Simulation summary

Calculations on PbCdSTe [R3m, no. 160] with GGA-PBEsol yield a cell volume V (hexagonal axes) of 313.9 Å³, a number of formula units Z of 3 and a volume per atom of 26.16 Å³.